SrCa7Mn6Al2O20 (space group P1, triclinic) by r2SCAN+U → valence band effective density of states N_v at 300 K 8.8e+19 cm⁻³, VB1–VB2 splitting in the spin channel of the VBM 0.01 eV, absolute energy difference between the majority- and minority-spin VBMs 0.03 eV
K3Sr2NpO6 (space group C2/m, monoclinic) by r2SCAN meta-GGA → valence band effective density of states N_v at 300 K 9.3e+20 cm⁻³, VB1–VB2 splitting in the spin channel of the VBM 0.48 eV, absolute energy difference between the majority- and minority-spin VBMs 2.16 eV